We ran DFT-r2SCAN on Ca2Ga2Si (C2/m) and found that its average Bader volume of Ca is 15.1 Å^3, its average Bader volume of Ga is 28.8 Å^3 and its average Bader volume of Si is 28.2 Å^3.
When Mg3CdO4 (Pmn21) is calculated with DFT-r2SCAN, the average Bader volume of Mg is 5.1 Å^3, the average Bader volume of Cd is 17.0 Å^3 and the average Bader volume of O is 17.5 Å^3.
We ran DFT-r2SCAN on Rh2Se3 (R-3c) and found that its average Bader volume of Rh is 15.7 Å^3 and its average Bader volume of Se is 21.2 Å^3.
When Zr4AuGeC2 (P-6m2) is calculated with DFT-r2SCAN, the average Bader volume of Zr is 13.5 Å^3, the average Bader volume of Au is 26.6 Å^3, the average Bader volume of Ge is 24.5 Å^3 and the average Bader volume of C is 14.7 Å^3.
When ZrTi3Sb2As2 (P3m1) is calculated with DFT-r2SCAN, the average Bader volume of Zr is 15.1 Å^3, the average Bader volume of Ti is 11.1 Å^3, the average Bader volume of Sb is 30.5 Å^3 and the average Bader volume of As is 25.1 Å^3.
We ran DFT-r2SCAN on Ca2RuSi2 (C2/m) and found that its average Bader volume of Ca is 14.4 Å^3, its average Bader volume of Ru is 24.0 Å^3 and its average Bader volume of Si is 25.5 Å^3.
When FeGaF5 (Immm) is calculated with r²SCAN+U, the average Bader volume of Fe is 10.6 Å^3, the average Bader volume of Ga is 6.2 Å^3 and the average Bader volume of F is 14.4 Å^3.
We ran DFT-r2SCAN on Y2AuGe (P21/m) and found that its average Bader volume of Y is 16.4 Å^3, its average Bader volume of Au is 31.9 Å^3 and its average Bader volume of Ge is 30.3 Å^3.
When Sc3IrGa2 (P4/mmm) is calculated with DFT-r2SCAN, the average Bader volume of Sc is 11.1 Å^3, the average Bader volume of Ir is 26.1 Å^3 and the average Bader volume of Ga is 24.1 Å^3.
We ran r²SCAN+U on Rb3Sr2UO6 (C2/m) and found that its average Bader volume of Rb is 24.8 Å^3, its average Bader volume of Sr is 17.4 Å^3, its average Bader volume of U is 15.8 Å^3 and its average Bader volume of O is 16.7 Å^3.
We ran DFT-r2SCAN on Mg4Au5Bi (P4/mmm) and found that its average Bader volume of Mg is 5.7 Å^3, its average Bader volume of Au is 28.2 Å^3 and its average Bader volume of Bi is 25.1 Å^3.
We ran DFT-r2SCAN on CaIrF6 (Fm-3m) and found that its average Bader volume of Ca is 12.0 Å^3, its average Bader volume of Ir is 12.2 Å^3 and its average Bader volume of F is 16.5 Å^3.
We ran DFT-r2SCAN on ScPt5 (P-62m) and found that its average Bader volume of Sc is 9.3 Å^3 and its average Bader volume of Pt is 17.1 Å^3.
We ran DFT-r2SCAN on Ti6Co2Ir (Immm) and found that its average Bader volume of Ti is 11.9 Å^3, its average Bader volume of Co is 18.0 Å^3 and its average Bader volume of Ir is 28.6 Å^3.
We ran DFT-r2SCAN on La3Rh7Pd2 (R-3m) and found that its average Bader volume of La is 19.8 Å^3, its average Bader volume of Rh is 18.0 Å^3 and its average Bader volume of Pd is 17.0 Å^3.
We ran r²SCAN+rVV10 on C8H10N16O5 (C2/c) and found that its average Bader volume of C is 7.0 Å^3, its average Bader volume of H is 2.4 Å^3, its average Bader volume of O is 15.3 Å^3 and its average Bader volume of N is 12.2 Å^3.